{"formula": "GeS6Sn2", "sg": "R-3", "case": "under 2 GPa", "xc": "r2SCAN+rVV10", "hole effective mass (harmonic mean over directions) [m0]": 0.721}
{"formula": "Sn2PbSiO8", "sg": "C2/m", "xc": "DFT (PBEsol)", "remark": "doubtful: the gap is so narrow that the bands may be inverted", "hole effective mass (harmonic mean over directions) [m0]": 1.588}
{"formula": "Mg2S4Sn", "sg": "I-42m", "xc": "DFT (PBEsol)", "hole effective mass (harmonic mean over directions) [m0]": 0.694, "G_VRH [GPa]": 11.87, "polycrystalline Young's modulus (Hill) [GPa]": 31.17, "elastic tensor component C11 [GPa]": 36.43, "elastic tensor component C12 [GPa]": 18.65}
{"formula": "ordered ZnSe0.5Te0.5", "sg": "Pmn2_1", "xc": "DFT (PBEsol)", "remark": "doubtful", "hole effective mass (harmonic mean over directions) [m0]": 0.200}
{"formula": "LuSc3N2O3", "sg": "Cm", "xc": "DFT (r2SCAN)", "remark": "doubtful", "hole effective mass (harmonic mean over directions) [m0]": 3.106}
{"formula": "ordered PbSnTeS0.5Se0.5", "sg": "Cm", "xc": "GLLB-SC", "remark": "doubtful", "hole effective mass (harmonic mean over directions) [m0]": 0.151}
{"formula": "C2H8N4O3", "sg": "P2_1/c", "case": "under 0.5 GPa", "xc": "r2SCAN+D4", "remark": "doubtful", "hole effective mass (harmonic mean over directions) [m0]": 4.040}
{"formula": "AsCl5", "sg": "C2/m", "case": "under 2 GPa", "xc": "DFT-LDA", "remark": "doubtful", "hole effective mass (harmonic mean over directions) [m0]": 2.151}
{"formula": "C11H12FIN4O3", "sg": "P1", "xc": "rVV10", "hole effective mass (harmonic mean over directions) [m0]": 2.318}
{"formula": "BaBiO6P", "sg": "P312", "xc": "DFT (PBEsol)", "remark": "doubtful", "hole effective mass (harmonic mean over directions) [m0]": 4.542}
{"formula": "SnB2ZrS3O3", "sg": "P1", "xc": "r2SCAN+rVV10", "hole effective mass (harmonic mean over directions) [m0]": 1.308}
{"formula": "Al6PAs5", "sg": "C222", "xc": "OFR2", "hole effective mass (harmonic mean over directions) [m0]": 0.275}
{"formula": "In2Ga2Te5Se", "sg": "Cm", "xc": "PBEsol+D3(BJ)", "remark": "doubtful", "hole effective mass (harmonic mean over directions) [m0]": 0.542}
{"formula": "Be2CuGaTe4", "sg": "I-42m", "xc": "DFT (r2SCAN)", "hole effective mass (harmonic mean over directions) [m0]": 0.271, "G_VRH [GPa]": 34.07, "polycrystalline Young's modulus (Hill) [GPa]": 85.25, "elastic tensor component C11 [GPa]": 89.25, "elastic tensor component C12 [GPa]": 41.67}
{"formula": "AgCl4Ga", "sg": "I-4", "xc": "BEEF-vdW", "remark": "doubtful: it relaxed to a cell whose proportions differ from the given one's by over 8%", "hole effective mass (harmonic mean over directions) [m0]": 3.172}
{"formula": "Ga2Te5", "sg": "Cmc2_1", "xc": "rev-vdW-DF2", "remark": "doubtful", "hole effective mass (harmonic mean over directions) [m0]": 0.307}
{"formula": "Mg2SnO4", "sg": "C2/m", "xc": "DFT (r2SCAN)", "hole effective mass (harmonic mean over directions) [m0]": 2.535}
{"formula": "GdHO", "sg": "P4/nmm", "xc": "LDA+U", "hole effective mass (harmonic mean over directions) [m0]": 0.812, "max. atomic spin moment ms [Bohr magnetons]": 6.865}
{"formula": "ordered Mg0.5Zn1.5PbTe3", "sg": "Pmm2", "xc": "SCAN+rVV10", "hole effective mass (harmonic mean over directions) [m0]": 0.535}
{"formula": "Cl3Cs2CuI3Mn", "sg": "Fmm2", "xc": "r2SCAN+rVV10", "hole effective mass (harmonic mean over directions) [m0]": 0.705, "max. atomic spin moment ms [Bohr magnetons]": 4.251}
{"formula": "AgAu2ISe3Te", "sg": "Cm", "xc": "DFT (r2SCAN)", "remark": "doubtful", "hole effective mass (harmonic mean over directions) [m0]": 0.875}
{"formula": "MgZn4SSe4", "sg": "R3m", "case": "+0.75% biaxial strain in the (10-10) plane", "xc": "DFT (r2SCAN)", "hole effective mass (harmonic mean over directions) [m0]": 0.398, "strain-induced change in total energy [meV atom⁻¹]": 0.797, "mean in-plane stress (negative in compression) [GPa]": 0.836}
{"formula": "FNSr2", "sg": "Fd-3m", "xc": "DFT-LDA", "remark": "doubtful", "hole effective mass (harmonic mean over directions) [m0]": 5.259}
{"formula": "ordered Na0.25Li0.75NbO3", "sg": "Im-3m", "xc": "DFT (r2SCAN)", "remark": "doubtful", "hole effective mass (harmonic mean over directions) [m0]": 1.595}
{"formula": "AuGaZr", "sg": "F-43m", "xc": "SCAN+rVV10", "hole effective mass (harmonic mean over directions) [m0]": 0.818}
{"formula": "BeCd3Se4", "sg": "I-42m", "xc": "DFT-LDA", "hole effective mass (harmonic mean over directions) [m0]": 0.203}
{"formula": "AlLa2LuO6", "sg": "Pm", "case": "-1% strain applied along the [001] axis", "xc": "DFT (r2SCAN)", "remark": "doubtful", "hole effective mass (harmonic mean over directions) [m0]": 2.122}
{"formula": "CsScTe2", "sg": "P6_3/mmc", "xc": "DFT (PBEsol)", "hole effective mass (harmonic mean over directions) [m0]": 0.327, "G_VRH [GPa]": 18.49, "polycrystalline Young's modulus (Hill) [GPa]": 46.50, "elastic tensor component C11 [GPa]": 51.19, "elastic tensor component C12 [GPa]": 19.94}
{"formula": "C5H5ClIP", "sg": "P2_1/m", "xc": "HLE16", "remark": "doubtful", "hole effective mass (harmonic mean over directions) [m0]": 2.828}
{"formula": "Ba2N6IBr", "sg": "Pm", "xc": "DFT (r2SCAN)", "remark": "doubtful", "hole effective mass (harmonic mean over directions) [m0]": 1.159}
{"formula": "ordered Cs0.2Rb0.8I0.4Cl0.6", "sg": "Immm", "xc": "DFT-LDA", "hole effective mass (harmonic mean over directions) [m0]": 1.175, "max. Γ phonon freq. (computed cell) [cm⁻¹]": 148.8}
{"formula": "ordered CdPb4Se1.5S0.5Te3", "sg": "Pm", "xc": "DFT (r2SCAN)", "remark": "doubtful: the cells may differ in a second way, such as a distortion that only some of them made, so their differences needn't come from the stated change", "hole effective mass (harmonic mean over directions) [m0]": 0.372}